compound; space group; functional; result
huntite-type ErFe₃(BO₃)₄; No. 155; r2SCAN+U; max. spin moment in a sphere (excl. 4f moments) 4.04 μB
Pr₂Ru₂O₇ pyrochlore; -; r2SCAN meta-GGA; "max. spin moment in a sphere (excl. 4f moments) 1.18 μB; stabilization energy of the best altermagnetic state over the best competing magnetic state -0.4 meV per magnetic atom"